First-principles data

Fm-3m MnS(100) on Pmc21 ScAlN2(010) [wurtzite (10-10)]; r²SCAN+rVV10; work of separation: 1.53 J/m²; minimum distance across the interface d_min: 1.95 Å; dipole potential step across the interface: 1.36 eV
P-3m1 MgI2(0001) on P63/mmc InSe(0001); r²SCAN+rVV10; work of separation: 0.228 J/m²; minimum distance across the interface d_min: 4.03 Å; dipole potential step across the interface: -0.163 eV
AlInN2(010) [wurtzite (10-10)] covered by Ag2ZnSnS4(001); r²SCAN+rVV10; work of separation: 1.06 J/m²; minimum distance across the interface d_min: 2.14 Å; dipole potential step across the interface: 0.0306 eV
CoAl(110)/MoSi-terminated Mo5Si3(110) (W5Si3 type); r²SCAN+rVV10; work of separation: 4.02 J/m²; W_adh (upper limit 2 × metal surface energy): 4.02 J/m²; contact angle: 60 degrees; vertical distance across the interface: 1.91 Å